Calculated properties

dolomite-type BaTi(BO3)2 [R-3] | r2SCAN | E$_{form}$ -3.05 eV per atom
Al$_2$Ti$_2$GeO$_9$ [#15] | r2SCAN | E$_{form}$ -2.97 eV per atom
TlOs$_2$O$_2$Cl$_6$ [#12] | r2SCAN+rVV10 | E$_{form}$ -0.96 eV per atom
Rb$_2$ZnSbH [#11] | r2SCAN+rVV10 | E$_{form}$ -0.43 eV per atom
Sr$_8$NiZn$_2$ [#12] | r2SCAN+rVV10 | E$_{form}$ 0.01 eV per atom
wurtzite zinc sulfide | MS2 | E$_{form}$ -0.80 eV per atom; vs experiment: ZnS (phase not stated): formation enthalpy -201 kJ/mol (298 K)
PrPdAl [#189] | r2SCAN | E$_{form}$ -0.81 eV per atom
Sr2CaSnTe2Se2 [P2/m] | rSCAN (remark: doubtful: it includes the strain energy of another functional's geometry) | E$_{form}$ -1.62 eV per atom
BaCoO2 [C2] | r2SCAN | E$_{form}$ -2.00 eV per atom
YThFeCo$_3$Al$_2$ [#51] | r2SCAN | E$_{form}$ -0.27 eV per atom
ordered Au$_2$SnSe$_{1.5}$S$_{0.5}$Te [#1] | PBEsol | E$_{form}$ -0.08 eV per atom
YScAl4 [F-43m] | r2SCAN | E$_{form}$ -0.55 eV per atom
P$_2$Se$_5$ (phosphorus pentaselenide) [#14] | r2SCAN+rVV10 | E$_{form}$ -0.03 eV per atom
InSbS$_3$ [#36] | HSE06+D3(BJ) | E$_{form}$ -0.55 eV per atom
CuScO$_3$ [#62] | r2SCAN+U+rVV10 | E$_{form}$ -2.21 eV per atom
H-LaBO3 [P21/m] | r2SCAN | E$_{form}$ -3.33 eV per atom